Calculated properties

crystal & symmetry & system & method & remark & result \\
\hline
tetragonal AgIn4 & I4/m, tetragonal & (110) slab, 4.9-Å-thick slab & HSE06 & doubtful: the k-mesh, or the interpolation on it, may be too coarse & average DOS within approximately ±0.2 eV of the Fermi level 0.254 states/eV per atom \\
ScGaS2 & P63/mmc & - & r2SCAN shifted to the HSE06 gap & - & refractive index at 589 nm (E ⊥ c) 3.11; real part of the refractive index for E ∥ c at 589 nm 3.35 \\
orthorhombic Na5TaS4Br2 & Amm2, orthorhombic & - & r2SCAN+rVV10 & - & energy above the convex hull 46 meV atom⁻¹; E_coh per atom 3.89 eV/atom; volumetric mass density 3.08 g/cc; heat of formation with spin-orbit effects included -1.445 eV/atom \\
I4/mmm Mn2Au (001) on top of Pnma BaCl2 (100) & - & - & r2SCAN+rVV10 & this method failed a lab check: work of separation & work of interfacial separation 0.58 J/m² \\
K4BiSc3O8 & R-3m & - & r2SCAN shifted to the HSE06 gap + spin-orbit coupling & - & refractive index at 589 nm (E ⊥ c) 2.11; real part of the refractive index for E ∥ c at 589 nm 1.97 \\
triclinic MgMn5Cr(PO4)6 & P1, triclinic & - & r2SCAN+U & - & hole effective mass mh* at 8° from the (001) normal 3.2 m_0; hole mass along an axis tilted 6° from [110] 5.6 m_0; hole mass along an axis tilted 4° from [1−10] 17 m_0 \\
Pd4Cu3Ge2 & C2/m & - & r2SCAN & - & unscreened Drude plasma energy 6.05 eV; lowest unscreened intraband plasma energy over electric-field directions 4.42 eV; position of the lowest plasmon resonance 13.78 eV; quasi-static Q_LSPR (−ε1/ε2) at 633 nm 0.68; percentage of solar radiation absorbed by an opaque slab 34 %; fraction of daylight transmitted by a 10-nm-thick film 39 % \\
tetragonal VPt & P4/mmm, tetragonal & +2% biaxial strain in (001), no Poisson relaxation & HSE12s+SOC & - & wavenumber of the lowest-lying optical phonon at the Brillouin zone centre (negative if imaginary) 166.4 cm^-1 \\
monoclinic KCrSnS4 & Pm, monoclinic & - & r2SCAN & - & mean onsite force constant of the potassium atoms 29 N/m; mean onsite force constant of the chromium atoms 181 N/m; mean onsite force constant of the tin atoms 188 N/m; mean onsite force constant of the sulfur atoms 124 N/m \\
tetragonal Cu2FeInTe4 & I-4, tetragonal & - & r2SCAN+rVV10 & - & ΔHf -0.18 eV/atom \\
hexagonal Mg6IrBi2 & P-62m, hexagonal & - & r2SCAN & - & nearest-neighbour bond length d(Mg–Ir) 2.70 Å; nearest-neighbour bond length d(Mg–Bi) 3.00 Å \\
monolayer ZrNCl in contact with VTe2 & - & - & r2SCAN+rVV10 & - & unrelaxed work of separation W_sep 0.257 J/m²; interlayer distance 3.409 Å; contact work function 4.831 eV; vacuum level change (sheet-covered minus bare surface) -0.012 eV \\